First-principles data

Task: estimate the r2SCAN+rVV10 result for Sr<sub>8</sub>GeBi<sub>5</sub> [I-4].
Answer: formation enthalpy -1.0 eV atom⁻¹

Task: estimate the r2SCAN+rVV10 result for Rb<sub>3</sub>KIn<sub>2</sub>I<sub>6</sub> [C2/m].
Answer: formation enthalpy -1.3 eV atom⁻¹

Task: estimate the PBEsol result for Hf<sub>3</sub>TaNb<sub>2</sub>C<sub>6</sub> [C2/m].
Answer: formation enthalpy -0.9 eV atom⁻¹

Q: What does PBEsol give for ZrTa3CrN5 [R3m]?
A: The formation enthalpy is -1.2 eV atom⁻¹.

Q: What does vdW-DF2 give for Na<sub>2</sub>AuF [R-3m] (remark: doubtful: it relaxed to a cell whose proportions differ from the given one's by over 8%)?
A: The formation enthalpy is -1.7 eV atom⁻¹.

Task: estimate the r2SCAN result for TiV<sub>2</sub>Mn<sub>2</sub>Co [P-3m1].
Answer: formation enthalpy -0.2 eV atom⁻¹

Q: What does r2SCAN+rVV10 give for C<sub>9</sub>H<sub>5</sub>N<sub>3</sub>S [P-1]?
A: The formation enthalpy is 0.1 eV atom⁻¹.

Q: What does r2SCAN give for Al2VO5 [Cmcm]?
A: The formation enthalpy is -3.0 eV atom⁻¹.